Simulation summary

Compound & Theory & Smallest cross-interface atomic separation [Å] & Interface dipole potential [eV] \\
\hline
Fm-3m titanium nitride (100) grown on F-43m cadmium selenide (100) & r2SCAN+rVV10 & 2.36 & -1.22 \\